compound, symmetry, theory, energy above hull [meV/atom], cohesive energy [eV/atom], states at Fermi level [per eV per atom], unenhanced Sommerfeld coefficient [mJ/(mol K²)], density [g/cm³], formation energy with spin-orbit coupling [eV/atom]
Hf3TiBi4, Pmmn, r2SCAN+rVV10, 48, 4.63, 0.62, 11.60, 11.34, -0.232
Th5Sc3, P4/mmm, r2SCAN, 50, 5.17, 1.28, 24.08, 9.07, 0.038
Y3Rh9Sn3Ge2, P-62m, r2SCAN, 0.0, 5.48, 0.19, 7.7, 9.62, -0.835
La3PtGa10, Pmmm, r2SCAN, 0.0, 4.02, 0.30, 9.8, 7.39, -0.741